Q: What does DFT-r2SCAN give for platinum digermanide (space group Pnnm)?
A: The root-mean-square Fermi velocity is 0.62 ×10⁶ m/s, the ħω_ln is 13 meV, the Allen–Dynes root-mean-square phonon frequency ω_2 is 17 meV, the electron-phonon coupling constant λ times mean square phonon energy is 130 meV², the energy below which phonons contribute 50% of the EPC constant λ is 13 meV and the maximum phonon energy is 31 meV.